Calculated properties

## Y2In in contact with ZnSe(001)
r2SCAN with HSE06 band edges results
remark: this method failed its lab check
Schottky barrier height for electrons: 0.42 eV
Schottky barrier height for holes: 1.87 eV

## Au(111) deposited on CaTiO3(001) (orthorhombic perovskite type)
r2SCAN+rVV10 with HSE06 band edges results
Schottky barrier height for electrons: 0.96 eV

## ZrNi3 in contact with AlN(000-1)
r2SCAN with HSE06 band edges results
remark: this method failed its lab check
Schottky barrier height for electrons: 2.37 eV
Schottky barrier height for holes: 3.24 eV

## YNi in contact with AlN(0001)
r2SCAN with HSE06 band edges results
remark: this method failed its lab check
Schottky barrier height for electrons: 2.59 eV
Schottky barrier height for holes: 3.02 eV

## Fm-3m TaC(100) on Fm-3m Ar(111)
r2SCAN+rVV10 with HSE06 band edges results
remark: this method failed a lab check: a barrier's change between two metals on one substrate
Schottky barrier height for electrons: 2.68 eV
Schottky barrier height for holes: 7.73 eV

## hexagonal AuSn(0001)/cubic K2SiF6(111) Schottky contact
r2SCAN+rVV10 with HSE06 band edges results
remark: this method failed a lab check: a barrier's change between two metals on one substrate
Schottky barrier height for electrons: 4.37 eV
Schottky barrier height for holes: 5.83 eV

## Ti5Si3 in contact with Si(111), with S segregated at the interface
r2SCAN with HSE06 band edges results
remark: this method failed its lab check
Schottky barrier height for electrons: 0.42 eV
Schottky barrier height for holes: 0.70 eV

## Re3B in contact with H-terminated diamond(100)
r2SCAN with HSE06 band edges results
remark: this method failed its lab check
Schottky barrier height for electrons: 4.92 eV
Schottky barrier height for holes: 0.38 eV

## Bi in place of Si at the interface of NiSi(010) on Si(001), 1.69×10¹⁴ per cm²
DFT-HSE06 results
remark: an idealized interface; the same calculation in r2SCAN failed its lab check
n-type Schottky barrier ΦBn: 0.46 eV
p-type Schottky barrier height: 0.69 eV

## CsCl-type HoHg(110)/tetragonal CuAlS2(110) Schottky contact
r2SCAN+rVV10 with HSE06 band edges results
remark: this method failed a lab check: a barrier's change between two metals on one substrate; 4f levels left out
Schottky barrier height for electrons: 1.23 eV
Schottky barrier height for holes: 1.91 eV

## C49-TiSi2 on Si(110), with segregated In
r2SCAN with HSE06 band edges results
remark: this method failed its lab check
Schottky barrier height for electrons: 0.49 eV
Schottky barrier height for holes: 0.63 eV

## Mo3Si in contact with Si(110), with Ga segregated at the interface
r2SCAN with HSE06 band edges results
remark: this method failed its lab check
Schottky barrier height for electrons: 0.53 eV
Schottky barrier height for holes: 0.59 eV

## WSi2 on ZnSe(110)
r2SCAN with HSE06 band edges results
remark: this method failed a lab check: a barrier's change between two contacts on one III–V crystal; this method failed a lab check: a barrier's change between two nitrides or other such compounds on Si or Ge
Schottky barrier height for electrons: 0.94 eV
Schottky barrier height for holes: 1.35 eV

## W(110) deposited on Y2SiO5(001) (X2 oxyorthosilicate type)
r2SCAN+rVV10 with HSE06 band edges results
Schottky barrier height for electrons: 2.98 eV

## Ni(001) deposited on CaF2(111) (fluorite type)
r2SCAN+rVV10 with HSE06 band edges results
Schottky barrier height for electrons: 3.69 eV

## Yb3Ge5 in contact with AlGaN2(0001)
r2SCAN with HSE06 band edges results
remark: this method failed its lab check
Schottky barrier height for electrons: 1.33 eV
Schottky barrier height for holes: 2.85 eV